DFT results

Sc8CoSn2 [Immm, orthorhombic] by r²SCAN -> m(Co) -1.06 μB, m(Sn) -0.08 μB
Ag8ZnGa6 [R-3] by r²SCAN -> ΔH_f 0.05 eV atom⁻¹
Y4MgZn2Al [R-3m, rhombohedral] by r²SCAN -> electric field gradient V_zz at Mg -0.26 ×10²¹ V/m², η_Q(Mg) 0.00, Mg quadrupolar coupling constant C_Q (absolute value) 1.26 MHz, highest nuclear quadrupole resonance frequency of magnesium 0.378 MHz, electric field gradient V_zz at Zn 0.66 ×10²¹ V/m², η_Q(Zn) 0.00
LuSb2O4Cl [P4/mmm] by r²SCAN -> hole conductivity effective mass (directional harmonic mean) 0.819 mₑ
Nb2S5 [C2/m, monoclinic] by GGA-PBEsol -> mean atomic volume 29.2 Å³ per atom
Fe2RuAl3 [P4/mmm, tetragonal] by SevenNet-l3i5 (machine-learned potential) -> softest optical mode frequency at q = 0 (negative if unstable) 120.6 cm⁻¹
Sr6IrAu2 [Pnnm, orthorhombic] by r²SCAN -> worst-axis resistivity scaling figure of merit ρ_0 × λ 51.5 ×10⁻¹⁶ Ω m²
CsTlCdF6 [Imma, orthorhombic] by r²SCAN -> calculated minimum direct band gap 2.70 eV, calculated electronic band gap E_g with SOC included 2.70 eV